First-principles data

r2SCAN meta-GGA run on TiAuGa (Immm) finished: magnitude of the Ga quadrupole coupling constant = 35.5 MHz, Ga NQR frequency ν_NQR (highest line) = 18.3 MHz
r2SCAN meta-GGA run on Rb2GdF5 (Pnma) finished: Rb-site V_zz = 3.13 ×10²¹ V/m², EFG asymmetry (Rb) = 0.74, magnitude of the Rb quadrupole coupling constant = 10.1 MHz, Rb NQR frequency ν_NQR (highest line) = 5.50 MHz, Gd-site V_zz = -11.1 ×10²¹ V/m², EFG asymmetry (Gd) = 0.34
r2SCAN meta-GGA run on tetragonal LuNi₂Ge₂ (#139) finished: ρ(300 K) = 23.0 uOhm cm
HSE06 hybrid DFT run on rhombohedral Y₂PTe (#160), S incorporated on the P sublattice (S_P), with 25% sulfur finished: density of states within about 0.4 eV of the Fermi energy = 0.361 states/eV per atom
r2SCAN+rVV10 run on triclinic C₁₇H₂₀N₂O (#1) finished: formation energy relative to the convex hull = 132 meV/atom, E_coh per atom = 4.87 eV per atom, density ρ = 1.30 g/cc
r2SCAN meta-GGA run on triclinic Li₄As₂O₇ (#2) finished: ω_max = 956 cm⁻¹, highest LO phonon frequency at Γ = 956 cm⁻¹, phonon band center = 431 cm⁻¹, Debye temp. (from avg. phonon frequency) = 827 K, largest phonon band gap = 149 cm⁻¹, zero-point energy = 80.2 meV/atom
r2SCAN+rVV10 with HSE06 band edges run on Ni(001) on GaPO4(01−12) (berlinite structure) finished: E_c − E_F at the interface = 1.57 eV
MACE-MPA-0 (machine-learned potential) run on Y3LuGa3B (Cm) finished: formation energy per atom = -0.47 eV per atom